Simulation summary

Q: What does PET-MAD-S 1.6 (machine-learned potential) give for GaIn₃NSb₃ (Pmm2, #25)?
A: The unit cell volume is 220.4 Å³ and the number of atoms in the cell is 8.

Q: What does r²SCAN+rVV10 give for Cl₄GaTl (P2₁/m, #11)?
A: The unit cell volume is 366.0 Å³, the number of atoms in the cell is 12 and the volume per atom is 30.50 Å³.

Task: estimate the DFT-r2SCAN result for CaS₂TeZn₂ (P3m1, #156).
Answer: unit cell volume 157.7 Å³, number of formula units Z 1 and volume per atom 26.28 Å³

Task: estimate the DFT-PBEsol result for ZrHf2TaN4 (P2/m).
Answer: unit cell volume (8 atoms) 89.89 Å³ and volume per atom 11.24 Å³

Task: estimate the DFT-HSE06 result for Cu2Ga2Sn (P-3m1).
Answer: unit cell volume (Z = 1) 88.99 Å³ and volume per atom 17.80 Å³

Q: What does vdW-DF3-opt1 give for Na2Be2AsP (C2/m)?
A: The unit cell volume is 424.0 Å³ and the number of formula units Z is 4.

Task: estimate the PET-OMat-S (machine-learned potential) result for PbSn₄Te₅ (I4/mmm, #139).
Answer: unit cell volume (20 atoms) 668.6 Å³

Q: What does DFT-r2SCAN give for AlO₆OsSr₂ (Fm3̄m, #225)?
A: The unit cell volume (40 atoms) is 460.0 Å³.